According to r2SCAN, PaPt3Ge (I4mm) has a volume of the unit cell (10 atoms) of 183.5 Å³. According to rev-vdW-DF2, AgAuNiSb (P3m1) has a cell volume of 72.53 Å³ and a number of atoms in the cell of 4. At the r2SCAN+SOC level, CuRh2Pt (I-4m2) shows a volume of the conventional unit cell of 108.9 Å³ and a number of atoms in the cell of 8. According to PBEsol, D022 VNi3 (I4/mmm) has a unit cell volume of 86.09 Å³ and a number of formula units Z of 2. According to LDA, TaSi3C4 (P3m1) has a volume of the unit cell (Z = 1) of 88.79 Å³. According to PBEsol, Ba2TiPbO6 (Amm2) has a volume of the conventional unit cell of 287.9 Å³ and a number of formula units Z of 2. According to r2SCAN, Laves phase U2Fe3Ge (P6_3/mmc) has a unit-cell volume of 187.7 Å³ and a number of formula units Z of 2. At the PBEsol level, cubic cesium silver antimony bromide shows a unit-cell volume (40 atoms) of 1360 Å³. At the PET-MAD-S 1.6 (machine-learned potential) level, In3AlSb4 (P2/m) shows a volume of the unit cell of 215.4 Å³ and a number of formula units Z of 1. According to r2SCAN+rVV10, Ga2RuOS2 (I4/mmm) has a unit cell volume of 328.1 Å³ and a number of formula units Z of 4. At the PET-MAD-S 1.6 (machine-learned potential) level, Be2Zn2TeS3 (Cm) shows a unit cell volume (16 atoms) of 301.6 Å³. At the PBEsol level, Ta2Al (I4/mmm) shows a unit cell volume of 102.2 Å³ and a number of formula units Z of 2. According to r2SCAN+rVV10, CsAg3HfS4 (P-43m) has a volume of the unit cell of 260.9 Å³, a number of formula units Z of 1 and a volume per atom of 28.99 Å³. At the r2SCAN level, Mg5In (R32) shows a cell volume (hexagonal axes, 18 atoms) of 404.7 Å³. According to SevenNet-l3i5 (machine-learned potential), SrTaNO2 (P4mm) has a volume of the unit cell (Z = 1) of 68.58 Å³ and a volume per atom of 13.72 Å³. At the LDA level, α-Sn (Fd-3m) shows a unit-cell volume of 274.9 Å³ and a number of atoms in the cell of 8.